| crystal | space group | case | functional | remark | result | experiment |
|---|---|---|---|---|---|---|
| cubic MgLaAuGa | F4̄3m, cubic | - | PET-OMat-S (machine-learned potential) | - | lowest zone-center optical phonon frequency (negative if imaginary) 66.25 cm^-1 | - |
| orthorhombic BaSrCaFeO₅ | Imm2, orthorhombic | - | PET-OMat-S (machine-learned potential) | - | lowest zone-center optical phonon frequency (negative if imaginary) 71.20 cm^-1 | - |
| tetragonal CaTi₂Pt₂ | I4/mmm, tetragonal | - | HSE06 | - | lowest zone-center optical phonon frequency (negative if imaginary) 111.7 cm^-1 | - |
| trigonal Al₂B₆N₅P₃ | P3m1, trigonal | -4.5% (0001) biaxial strain | PBEsol | - | lowest zone-center optical phonon frequency (negative if imaginary) 52.92 cm^-1 | - |
| Ba2Sr2Cd4Si3Ge | I4mm | - | PBEsol | - | lowest zone-center optical phonon frequency (negative if imaginary) 65.73 cm^-1 | - |
| cubic Ba₃La | Fm3̄m, cubic | - | WC | - | lowest zone-center optical phonon frequency (negative if imaginary) 66.18 cm^-1 | - |
| orthorhombic In₅PAs₄ | Imm2, orthorhombic | - | PET-MAD-S 1.6 (machine-learned potential) | - | lowest zone-center optical phonon frequency (negative if imaginary) 44.06 cm^-1; orientation-averaged phonon thermal conductivity at room temperature 21.50 W/(m·K); average lattice thermal conductivity of the isotopically pure crystal at room temperature 21.53 W/(m·K) | InAs0.8P0.2 (alloy, F-43m): thermal conductivity 0.15 W/(cm K) (polycrystal, 300 K, melt-grown) |
| monoclinic NiCuSn₂ | P2₁/m, monoclinic | - | PBEsol | - | lowest zone-center optical phonon frequency (negative if imaginary) 72.46 cm^-1 | - |
| Ta2Ir5Co | Amm2 | - | PET-OMat-S (machine-learned potential) | - | lowest zone-center optical phonon frequency (negative if imaginary) 90.76 cm^-1 | - |
| rhombohedral CuYTe₂ | R3m, rhombohedral | cell parameters taken from CuInTe₂ | PBEsol | - | lowest zone-center optical phonon frequency (negative if imaginary) 18.09 cm^-1 | - |
| NiWO4 | P2/c | +2% biaxial strain in the (001) plane, other dimensions held | r2SCAN | not the ground state | lowest zone-center optical phonon frequency (negative if imaginary) 87.35 cm^-1 | - |
| hexagonal Ti₆SeO₅ | P6̄2m, hexagonal | +2% (101̄0) biaxial strain | PBEsol | - | lowest zone-center optical phonon frequency (negative if imaginary) 158.4 cm^-1 | - |